Computed values

According to r2SCAN+rVV10 with HSE06 band edges, niobium at the tin position in Cd2Sn2SbP3 (space group C2) has an E_ZPL (hole capture, initial charge 0) of 0.42 eV, a lattice relaxation energy for hole capture by the 0 charge state of 0.08 eV, a peak photon energy emitted if hole capture by the 0 charge state is radiative of 0.33 eV and a spectral width of the emission at room temperature (h⁺ capture, initial q = 0) of 0.15 eV.
At the r2SCAN+rVV10 level, Ba8NiAu2 (space group C2/m) shows an E_exf of 37.3 meV/Å^2, a per-atom exfoliation energy of 235 meV per atom, a monolayer density of states at the Fermi level of 0.68 per eV per atom, a monolayer WF of 2.44 eV and a layer thickness between outermost atomic planes of 5.12 Å.
At the HSE06 level, Rh2PtSn (space group P4/mmm) shows a calculated bandgap of 0.00 eV.
At the mBEEF level, Zr3SeTe5 (space group P3m1) (+1.6% (0001) biaxial strain) shows a near-Fermi-level density of states (DOS, window half-width ≈ 0.2 eV) of 0.163 states/eV per atom.